Simulation summary

Q: What does Boltzmann equation in r2SCAN+rVV10, with S's mass set to 127.6 give for In₂Te₂S (Cc) (temperature: 300, mass of: S, mass: 127.6)?
A: The orientation-averaged phonon thermal conductivity at 300 K from the Boltzmann transport equation using r²SCAN and a modified mass for one element is 1.80 W m-1 K-1, the r2SCAN Boltzmann-transport lattice thermal conductivity κl along the best-conducting direction at 300 K after mass substitution on one element is 2.29 W m-1 K-1, the minimum over directions of the lattice thermal conductivity κl at 300 K from r2SCAN Boltzmann transport with mass substitution on one element is 1.37 W m-1 K-1, the ratio of maximum to minimum directional lattice thermal conductivity at 300 K from the Boltzmann transport equation with r2SCAN and an altered atomic mass for one element is 1.67, the orientationally averaged lattice thermal conductivity κl at 300 K with monoisotopic elements and mass substitution on one species (Peierls–Boltzmann equation, r2SCAN) is 1.81 W m-1 K-1 and the mean fractional linewidth ⟨Γ/ω⟩ at T = 300 K from the phonon BTE (r2SCAN, one element assigned a different mass) is 1.90 %.